First-principles data

antimony trisulfide (Sb$_{2}$S$_{3}$) [P$\bar{1}$, #2] was studied in r²SCAN+rVV10, where its C44 equals 7.8 GPa, its C55 equals 4.2 GPa, its C66 equals 13.1 GPa, its C14 equals -0.2 GPa, its C15 equals -1.9 GPa and its C16 equals -1.3 GPa.
Within DFT (r2SCAN), Mg3In7 [C2/m] is found to have a C46 of 0.1 GPa.
Within r²SCAN+U, Li$_{2}$CrCl$_{4}$ [C2/c, #15] is found to have a C44 of 14.7 GPa, a C55 of 14.5 GPa, a C66 of 21.1 GPa, a C15 of 0.3 GPa, a C25 of 1.3 GPa and a C35 of 0.2 GPa.
Within DFT (r2SCAN), HoRh$_{6}$Ge$_{4}$ [P$\bar{6}$m2, #187] is found to have a C11 of 303 GPa, a C12 of 138 GPa, a C13 of 158 GPa, a C33 of 276 GPa and a C44 of 95.8 GPa.
Gd(OH)$_{2}$Cl [P2$_{1}$/m, #11] was studied in DFT (r2SCAN), where its C44 equals 39.6 GPa, its C55 equals 10.9 GPa, its C66 equals 51.3 GPa, its C15 equals -11.6 GPa, its C25 equals 7.0 GPa and its C35 equals -9.0 GPa.
Within DFT (r2SCAN), CuAu4Sn [Pmmm] (remark: elastically unstable) is found to have a C11 of 123 GPa, a C12 of 116 GPa, a C13 of 114 GPa, a C22 of 111 GPa, a C23 of 112 GPa and a C33 of 127 GPa.
Within DFT (r2SCAN), Fe$_{5}$RhAl$_{6}$ [Cmmm, #65] is found to have a C44 of 97.5 GPa, a C55 of 97.4 GPa and a C66 of 119 GPa.
Within DFT (r2SCAN), Cu4Au4In [I4/m] is found to have a C11 of 216 GPa, a C12 of 77.0 GPa, a C13 of 111 GPa, a C33 of 133 GPa, a C44 of 20.1 GPa and a C66 of 11.8 GPa.
ScRuPdSn [F$\bar{4}$3m, #216] was studied in DFT (r2SCAN) (remark: elastically unstable), where its C11 equals 128 GPa, its C12 equals 176 GPa and its C44 equals 80.9 GPa.
Hf3TaB4 [Pm] was studied in DFT (r2SCAN), where its C44 equals 229 GPa, its C55 equals 180 GPa, its C66 equals 205 GPa, its C15 equals 7.7 GPa, its C25 equals -1.6 GPa and its C35 equals 0.8 GPa.
Within r²SCAN+U, YMnW$_{2}$O$_{8}$ [P1, #1] is found to have a C11 of 171 GPa, a C12 of 58.7 GPa, a C13 of 95.0 GPa, a C22 of 140 GPa, a C23 of 81.0 GPa and a C33 of 240 GPa.
Within DFT (r2SCAN), V$_{5}$Zn [Cmmm, #65] is found to have a C11 of 193 GPa, a C12 of 77.4 GPa, a C13 of 127 GPa, a C22 of 196 GPa, a C23 of 97.7 GPa and a C33 of 194 GPa.
Within r²SCAN+rVV10, C$_{19}$H$_{14}$NP [P$\bar{1}$, #2] is found to have a C11 of 21.7 GPa, a C12 of 6.0 GPa, a C13 of 7.8 GPa, a C22 of 19.1 GPa, a C23 of 9.7 GPa and a C33 of 14.9 GPa.
magnesium hexafluoroantimonate (MgSb$_{2}$F$_{12}$) [P$\bar{1}$, #2] was studied in r²SCAN+rVV10, where its C45 equals -0.1 GPa, its C46 equals -1.9 GPa and its C56 equals -5.4 GPa.
Ti6PdBi [Pm-3] was studied in DFT (r2SCAN), where its C11 equals 220 GPa, its C12 equals 66.2 GPa and its C44 equals 56.5 GPa.
BiScS$_{2}$ [P1, #1] was studied in r²SCAN+rVV10, where its C11 equals 97.3 GPa, its C12 equals 25.5 GPa, its C13 equals 15.3 GPa, its C22 equals 75.1 GPa, its C23 equals 25.0 GPa and its C33 equals 120 GPa.
Within DFT (r2SCAN), La$_{2}$ScInO$_{6}$ [P2$_{1}$/c, #14] is found to have a C44 of 88.4 GPa, a C55 of 75.2 GPa, a C66 of 71.6 GPa, a C15 of -0.7 GPa, a C25 of -3.3 GPa and a C35 of 2.1 GPa.
Chevrel-phase AgMo$_{6}$S$_{8}$ was studied in DFT (r2SCAN), where its C11 equals 103 GPa, its C12 equals 51.7 GPa, its C13 equals 63.3 GPa, its C33 equals 220 GPa, its C44 equals 37.7 GPa and its C14 equals 16.1 GPa.
antimony sulfate (Sb$_{2}$(SO$_{4}$)$_{3}$) [P2$_{1}$/c, #14] was studied in DFT (r2SCAN), where its C46 equals 3.1 GPa.
Within DFT (r2SCAN), BiIrO$_{4}$ [C2/c, #15] is found to have a C44 of 108 GPa, a C55 of 75.6 GPa, a C66 of 64.3 GPa, a C15 of -23.7 GPa, a C25 of -4.5 GPa and a C35 of -47.4 GPa.
Within DFT (r2SCAN), Ti$_{9}$In$_{3}$O$_{2}$ [C2, #5] (remark: elastically unstable) is found to have a C46 of -31.7 GPa.
KNa$_{2}$BN$_{2}$ [I4/mmm, #139] was studied in DFT (r2SCAN), where its C11 equals 85.4 GPa, its C12 equals 19.8 GPa, its C13 equals 36.1 GPa, its C33 equals 81.8 GPa, its C44 equals 0.8 GPa and its C66 equals 29.6 GPa.
Within DFT (r2SCAN), LaIr2Sn2 [P21/m] is found to have a C46 of -10.5 GPa.
Within DFT (r2SCAN), Ba$_{3}$Pd$_{4}$Zn$_{2}$In$_{2}$ [P$\bar{3}$m1, #164] is found to have a C11 of 72.2 GPa, a C12 of 50.8 GPa, a C13 of 31.8 GPa, a C33 of 58.1 GPa, a C44 of 16.0 GPa and a C14 of -2.8 GPa.